Q: What does PBE+U give for MnAgLi2O3 (space group P4_2/mnm)?
A: The volume of the conventional unit cell (Z = 4) is 317.8 Å³.

Q: What does DFT (r2SCAN) give for cubic calcium titanium oxide (space group Pm-3m)?
A: The conventional cell volume is 57.15 Å³ and the number of atoms in the cell is 5.

Task: estimate the DFT (PBEsol) result for Co2CaBaSi2 (space group P4mm).
Answer: volume of the conventional unit cell (6 atoms) 129.5 Å³ and volume per atom 21.58 Å³

Q: What does hybrid DFT (HSE06) give for Cs4B6Sb11 (space group R3)?
A: The volume of the unit cell (hexagonal axes, Z = 6) is 4511 Å³.

Task: estimate the MACE-MPA-0 (machine-learned potential) result for SnSiO4 (space group I-4).
Answer: conventional cell volume (12 atoms) 223.2 Å³ and volume per atom 18.60 Å³

Q: What does DFT (r2SCAN) give for Zr3ScSi5Sb (space group Cmcm)?
A: The unit cell volume is 729.6 Å³ and the number of atoms in the cell is 40.

Q: What does DFT (PBEsol) give for La6RhCo2 (space group P-31m)?
A: The conventional cell volume (Z = 1) is 269.0 Å³.

Q: What does DFT (r2SCAN) give for Ti3Al (trititanium aluminide) (space group I4/mmm)?
A: The unit cell volume is 133.1 Å³ and the number of atoms in the cell is 8.

Task: estimate the r²SCAN+rVV10 result for InBiTe (space group R-3m).
Answer: unit-cell volume (hexagonal axes, 18 atoms) 645.1 Å³

Task: estimate the DFT (r2SCAN) result for Zn3IrSr3 (space group C2/m).
Answer: volume of the conventional unit cell (Z = 4) 756.0 Å³

Q: What does DFT (PBE) give for Al2GaInN4 (space group P-4m2)?
A: The volume of the conventional unit cell (8 atoms) is 97.04 Å³ and the volume per atom is 12.13 Å³.

Q: What does hybrid DFT (HSE06) give for RbTlSe (space group F-43m)?
A: The unit cell volume (12 atoms) is 481.3 Å³.

Q: What does DFT (PBE) give for CoAl4 (space group Ccce)?
A: The conventional cell volume is 332.5 Å³, the number of formula units Z is 4 and the volume per atom is 16.62 Å³.

Q: What does optB86b-vdW give for Mo2WReP4I4 (space group Pm)?
A: The conventional cell volume (12 atoms) is 263.9 Å³.

Q: What does DFT (PBEsol) give for BiTaO4 (bismuth tantalate) (space group Cm)?
A: The unit-cell volume is 181.5 Å³ and the number of atoms in the cell is 12.

Q: What does HSEsol give for SeO2 (selenium(IV) oxide) (space group P4_2/mbc)?
A: The unit cell volume (24 atoms) is 346.1 Å³.

Q: What does HISS give for Zn2Fe2OTe3 (space group C222) (remark: doubtful: it relaxed to a cell whose proportions differ from the given one's by over 8%)?
A: The cell volume is 379.3 Å³, the number of atoms in the cell is 16 and the volume per atom is 23.71 Å³.

Task: estimate the DFT (r2SCAN) result for Zn2Pd3Ba (space group Cmmm).
Answer: unit-cell volume (Z = 2) 229.2 Å³

Q: What does DFT (r2SCAN) give for CuRhMg2O6 (space group R3)?
A: The volume of the conventional unit cell (hexagonal axes, 30 atoms) is 297.6 Å³.

Q: What does hybrid DFT (HSE06) give for Pt6Ni2Sr4Si7Ge (space group I-42m)?
A: The unit-cell volume is 717.7 Å³ and the number of formula units Z is 2.

Q: What does DFT (PBEsol) give for Ga3In2N5 (space group I-4m2)?
A: The conventional cell volume (20 atoms) is 258.1 Å³.

Q: What does DFT (r2SCAN) give for Hf2Sc3RbN6 (space group P-3m1)?
A: The unit cell volume is 309.1 Å³ and the number of atoms in the cell is 24.

Q: What does r²SCAN+rVV10 give for Na2HgGeS4 (space group I-4)?
A: The cell volume (16 atoms) is 391.2 Å³.

Q: What does DFT (PBE) give for CdBi2S4 (space group I-42d)?
A: The unit cell volume (Z = 4) is 757.9 Å³.

Q: What does SevenNet-l3i5 (machine-learned potential) give for LaZnSbS (space group P4/nmm) (remark: doubtful: it relaxed to a cell whose proportions differ from the given one's by over 8%)?
A: The cell volume (8 atoms) is 200.2 Å³.

Q: What does optB86b-vdW give for Rb3CoH6 (space group Fm-3m)?
A: The volume of the conventional unit cell is 604.3 Å³ and the number of atoms in the cell is 40.

Q: What does PET-MAD-S 1.6 (machine-learned potential) give for Zn2SSe (space group P3m1)?
A: The volume of the conventional unit cell is 169.2 Å³ and the number of atoms in the cell is 8.

Q: What does BEEF-vdW give for InRuTiSc (space group P4mm)?
A: The unit cell volume (4 atoms) is 73.59 Å³.

Q: What does DFT (r2SCAN) give for AlInS3 (space group Cc)?
A: The unit cell volume (Z = 4) is 473.6 Å³ and the volume per atom is 23.68 Å³.

Task: estimate the PET-OMAD-S+D3(BJ) (machine-learned potential) result for InSb3Se2Te4 (space group Pm).
Answer: cell volume V (Z = 1) 276.4 Å³

Task: estimate the r²SCAN+SOC result for In3Ga5N8 (space group P3m1).
Answer: cell volume V 206.5 Å³ and number of atoms in the cell 16

Q: What does MACE-MPA-0 (machine-learned potential) give for Rh2CrO4 (space group Fd-3m)?
A: The cell volume is 662.1 Å³, the number of atoms in the cell is 56 and the volume per atom is 11.82 Å³.